{"compound": "trigonal K2RuO2F", "space_group": "P-3m1, No. 164", "method": "BEEF-vdW", "net magnetization [μB per atom]": 0.16}
{"compound": "tetragonal Sr4ZnTl", "space_group": "P4/mmm, No. 123", "method": "MACE-MPA-0 (machine-learned potential)", "formation energy from the elements [eV atom⁻¹]": -0.22}
{"compound": "monoclinic LiBeN", "space_group": "P21/c, No. 14", "system": "negative charge carriers (e⁻)", "method": "r2SCAN+SOC", "maximum power factor per unit relaxation time (PF/τ) at 300 K [×10¹⁰ W/(m K² s)]": 3.4, "maximum power factor per unit relaxation time (PF/τ) at 600 K [×10¹⁰ W/(m K² s)]": 9.6, "maximum power factor per unit relaxation time (PF/τ) at 900 K [×10¹⁰ W/(m K² s)]": 19}
{"compound": "tetragonal RuIr2Ga4", "space_group": "I4/mmm, No. 139", "method": "DFT-r2SCAN", "unscreened plasma energy of the conduction electrons [eV]": 4.15, "lowest principal unscreened plasma frequency [eV]": 3.95, "lowest plasmon frequency [eV]": 20.46, "solar absorptance at zero transmittance [%]": 41, "VLT (10 nm film) [%]": 17, "spectral width of the hyperbolic regime [eV]": 0.00}
{"compound": "Gd2Sn2O7", "space_group": "Fd-3m", "system": "(210) surface", "method": "DFT-r2SCAN", "surface energy per unit area [J m⁻²]": 1.92}
{"compound": "orthorhombic GaSnI2Cl", "space_group": "Cmcm, No. 63", "method": "r2SCAN+rVV10 shifted to the HSE06 gap", "long-wavelength refractive index": 2.61, "electronic dielectric constant": 6.80, "589 nm refractive index": 2.91, "static electronic birefringence": 0.273, "Δn(589 nm)": 0.423, "optical absorption edge at 1 μm⁻¹ (direct transitions only) [eV]": 2.60}
{"compound": "trigonal WTa2S2Se2Te2", "space_group": "P3m1, No. 156", "method": "DFT-HSE06", "calculated E_gap [eV]": 0.00}
{"compound": "stannite Cu2ZnSiTe4", "space_group": "I-42m, No. 121", "system": "temperature: 900, bands: hse06, carriers: electrons, doping: 19", "method": "strained cells' stresses (r2SCAN)", "longitudinal modulus M passed to AMSET [GPa]": 94}
{"compound": "orthorhombic Sn(PO4)F", "space_group": "Pnma, No. 62", "method": "DFT-r2SCAN", "average Bader volume per Sn atom [Å^3]": 9.4, "average Bader volume per P atom [Å^3]": 2.7, "average Bader volume per O atom [Å^3]": 15.8, "average Bader volume per F atom [Å^3]": 14.3}
{"compound": "cubic SrNi4Bi12", "space_group": "Im-3, No. 204", "method": "r2SCAN+rVV10", "D(EF) [per eV per atom]": 0.52}
{"compound": "triclinic C10H8F2O2", "space_group": "P-1, No. 2", "method": "r2SCAN+rVV10 shifted to the HSE06 gap", "RI (λ = 589 nm, close to the ac-plane normal)": 1.60, "real part of the refractive index at 589 nm with the electric field 22° off the a axis": 1.65, "index of refraction at 589 nm for light polarized 9° from the c-axis": 1.69}
{"compound": "triclinic C18H34Ge4S2", "space_group": "P-1, No. 2", "method": "r2SCAN+rVV10", "electron effective mass along [100] [mₑ]": 2.2, "effective electron mass at 6° to the b* axis [mₑ]": 12}